{"compound": "ordered CuIn0.5Al0.5Te2", "space_group": "No. 121", "method": "r²SCAN+rVV10", "effective mass of electrons [m₀]": 0.20}
{"compound": "CaAg2(SeO3)2", "space_group": "C2/m", "method": "r2SCAN meta-GGA", "effective mass of electrons [m₀]": 0.75}
{"compound": "SrCd(SO4)2", "space_group": "P-3", "method": "r2SCAN meta-GGA", "effective mass of electrons [m₀]": 0.63}
{"compound": "CaOs2O6", "space_group": "No. 162", "method": "r2SCAN meta-GGA", "effective mass of electrons [m₀]": 3.70}
{"compound": "GaSbCl6", "space_group": "P21/c", "method": "r²SCAN+rVV10", "effective mass of electrons [m₀]": 8.00}
{"compound": "Tl2VBr4Cl2", "space_group": "No. 12", "method": "r²SCAN+U+rVV10", "effective mass of electrons [m₀]": 6.30}
{"compound": "Pb9TiO11", "space_group": "No. 75", "method": "r²SCAN+rVV10", "effective mass of electrons [m₀]": 0.49}
{"compound": "BeHg3S4", "space_group": "No. 215", "system": "+2.4% biaxial strain in the (001) plane, other dimensions held", "method": "r2SCAN meta-GGA", "effective mass of electrons [m₀]": 0.10}
{"compound": "C24H18N10O10", "space_group": "No. 2", "method": "r²SCAN+rVV10", "effective mass of electrons [m₀]": 4.70}
{"compound": "ordered Sn0.5Ge0.25Si0.25O2", "space_group": "No. 12", "method": "r2SCAN meta-GGA", "effective mass of electrons [m₀]": 0.26}
{"compound": "Cu2MgSnTe4", "space_group": "Pmn21", "method": "r²SCAN+rVV10", "effective mass of electrons [m₀]": 0.43}
{"compound": "lithium hexafluoroniobate (LiNbF6)", "space_group": "No. 148", "method": "r2SCAN meta-GGA", "effective mass of electrons [m₀]": 31.00}
{"compound": "ordered Rb0.5K0.5CoBr4", "space_group": "No. 1", "method": "r²SCAN+U+rVV10", "effective mass of electrons [m₀]": 28.00}
{"compound": "MnSO4·H2O", "space_group": "No. 15", "method": "r²SCAN+U", "effective mass of electrons [m₀]": 0.52}
{"compound": "Fr2KYAt6", "space_group": "No. 225", "method": "r²SCAN+rVV10", "effective mass of electrons [m₀]": 1.10}
{"compound": "RbCd2F5", "space_group": "No. 71", "method": "r2SCAN meta-GGA", "effective mass of electrons [m₀]": 0.48}